RhSbS4 in C2/m, electrons by HSE06+SOC → highest power factor over relaxation time (300 K) 11 ×10¹⁰ W/(m K² s), highest power factor over relaxation time (600 K) 22 ×10¹⁰ W/(m K² s), highest power factor over relaxation time (900 K) 32 ×10¹⁰ W/(m K² s)
La3ScO6 in R-3, electrons by r²SCAN+SOC → highest power factor over relaxation time (300 K) 11 ×10¹⁰ W/(m K² s), highest power factor over relaxation time (600 K) 19 ×10¹⁰ W/(m K² s), highest power factor over relaxation time (900 K) 24 ×10¹⁰ W/(m K² s)
Mg3Al14O24 in Cm, free carriers (electrons) by r²SCAN+SOC → highest power factor over relaxation time (300 K) 2.6 ×10¹⁰ W/(m K² s), highest power factor over relaxation time (600 K) 7.3 ×10¹⁰ W/(m K² s), highest power factor over relaxation time (900 K) 13 ×10¹⁰ W/(m K² s)
6H-Ba3SrTa2O9, free carriers (electrons) by r²SCAN+SOC → highest power factor over relaxation time (900 K) 14 ×10¹⁰ W/(m K² s)